r2SCAN gives BaRh2O6 in P-31m a zz component of the Ba electric-field-gradient tensor in its principal axis system of -2.26 ×10²¹ V/m², a (Vxx − Vyy)/Vzz at the Ba site of 0.00, an unsigned quadrupole coupling constant (QCC) of Ba of 12.9 MHz, a max. NQR freq. (Ba) of 6.44 MHz, a zz component of the Rh electric-field-gradient tensor in its principal axis system of -14.8 ×10²¹ V/m² and a (Vxx − Vyy)/Vzz at the Rh site of 0.00.

r2SCAN gives an intermetallic BaMg5Ag2(100) slab in Immm, no. 71 (BaMg5Ag2-terminated, with BaMg5Ag2 beneath) a displacement of surface magnesium atoms away from the middle of the slab of -0.14 Å, a displacement of surface barium atoms away from the middle of the slab of 0.09 Å and a displacement of surface silver atoms away from the middle of the slab of -0.15 Å.

HSE06 gives natalyite (NaVSi2O6) a max abs(m) in V atomic spheres of 1.52 μB.

r2SCAN gives SrPt2SnGe (strontium platinum tin germanide) in P4/nmm, no. 129 a density of states at the Fermi level with spin-orbit coupling of 0.41 per eV per atom.

HSE06 predicts that Ti7Ga2O6 (titanium gallium oxide) in C2/m, no. 12 has a theoretical band gap of 0.0 eV.

PBEsol predicts that CsRbIn2Cl6 (cesium rubidium indium chloride) in Cm, no. 8 has a lowest zone-center optical phonon frequency (negative if imaginary) of 35.10 cm-1, a ⟨ε∞⟩ of 2.784 and an orientationally averaged refractive index in the long-wavelength limit of 1.668.

r²SCAN+rVV10 predicts that InGaAs2(100) [zincblende (110)] on a Ga4GeO8(001) substrate has a work of separation (WoS) of 0.589 J/m2, a smallest cross-interface atomic separation of 1.86 Å and an interface dipole barrier of -0.585 eV.

PBEsol predicts that ZnN6 (zinc nitride) in C2, no. 5 (uniaxial [100] strain of +1%) has a volume of 14 A^3/atom.

r2SCAN gives 119Sn Mössbauer spectroscopy of intermetallic Ba2La3Sn4 in P21/c, no. 14 an average isomer shift relative to CaSnO3 or SnO2 of 1.94 mm/s.

PBEsol predicts that a slab cut parallel to the (010) plane of CdNiF4 (cadmium nickel fluoride) (~10 Å slab cut parallel to {110} of the tetragonal parent structure, with H occupying the outermost F sites) has a magnetic moment per atom of 0.2 Bohr magnetons per atom.

r2SCAN gives Y2PtN2 (yttrium platinum nitride) in I4/mmm, no. 139 an Y-projected ⟨ωph⟩ of 183 cm-1, a Pt-projected ⟨ωph⟩ of 101 cm-1 and a N-projected ⟨ωph⟩ of 466 cm-1.

r2SCAN predicts that Nb4V2Si5 (niobium vanadium silicide) in Ibam, no. 72 has a dω_max/dP of 3.2 cm-1/GPa, a Grüneisen parameter of the highest-frequency mode of 1.41, a lowest mode gamma of vibrations at 50 cm-1 or higher of 1.2 and an elastic bulk modulus of 203 GPa.

r2SCAN predicts that La3AuAl3Ge2 (lanthanum gold aluminum germanide) in P-62m, no. 189 has a reflectivity (450 nm) of 54 %, a reflectivity (550 nm) of 56 %, a reflectivity (633 nm) of 54 % and a reflectivity (650 nm) of 55 %.

HISS gives MgZr3N (magnesium zirconium nitride) in Pmmm, no. 47 (uniaxial [100] strain of -3.6%) a lowest zone-center optical phonon frequency (negative if imaginary) of 143.9 cm-1.

r2SCAN gives AlB2-type BaGa2 in P6/mmm, no. 191 a ħΩ_p of 2.9 eV, a root-mean-square Fermi velocity of 0.39 ×10⁶ m/s, a logarithmic average phonon frequency ω_log of 10 meV, an α²F(ω)/ω-weighted RMS phonon energy of 13 meV, an electron-phonon coupling constant λ times mean square phonon energy of 89 meV² and a phonon energy ħω where cumulative λ(ω) reaches λ/2 of 9.4 meV.

r²SCAN + spin-orbit coupling predicts that electrons in AgBO2 in C2/c has a (PF/τ)_max (300 K) of 4.4 ×10¹⁰ W/(m K² s), a (PF/τ)_max (600 K) of 12 ×10¹⁰ W/(m K² s) and a (PF/τ)_max (900 K) of 22 ×10¹⁰ W/(m K² s).

r²SCAN+rVV10 gives InSb3S6 in P21/m, no. 11 a S 3p electron count per atom (filled states) of 4.6 and an occupied S 3p band center relative to the valence band maximum of -2.68 eV.

HSE06 + spin-orbit coupling gives n-type carriers in Ba3WO6 (barium tungsten oxide) in P-1, no. 2 a (PF/τ)_max (300 K) of 9.3 ×10¹⁰ W/(m K² s), a (PF/τ)_max (600 K) of 24 ×10¹⁰ W/(m K² s) and a (PF/τ)_max (900 K) of 34 ×10¹⁰ W/(m K² s).

r²SCAN+rVV10 predicts that Sr3Ca2P3 (strontium calcium phosphide) in P63/mcm, no. 193 has a bulk elastic modulus of 46 GPa.

r2SCAN gives intermetallic La3RhAg2 in Cmmm, no. 65 an interband contribution to ε2 at 0.5 eV of 68, an interband contribution to ε2 at 0.75 eV of 37, an interband contribution to ε2 at 1 eV of 23, an interband contribution to ε2 at 1.25 eV of 16, an interband contribution to ε2 at 1.5 eV of 14 and an interband contribution to ε2 at 2 eV of 16.

r2SCAN gives TlIO4 in I41/a a single-crystal elastic constant C11 of 36.3 GPa, a single-crystal elastic constant C12 of 25.8 GPa, a single-crystal elastic constant C13 of 20.1 GPa, a single-crystal elastic constant C33 of 36.2 GPa, a single-crystal elastic constant C44 of 10.7 GPa and a single-crystal elastic constant C66 of 13.8 GPa.

r2SCAN predicts that ZnRhF5 (zinc rhodium fluoride) in C2/c, no. 15 has an electron–LO-phonon coupling constant αe of 4.50, a conduction-band polaron binding energy of 168 meV and a mean longitudinal optical phonon energy of 34 meV.

HSE06 predicts that RbNaTeF6 in P312, no. 149 has a theoretical band gap of 5.3 eV.

rVV10 gives a two-dimensional structure of WO2Cl2 in Cc, no. 9 (3-layer-thick film) a cleavage energy of 0.2 J/m2.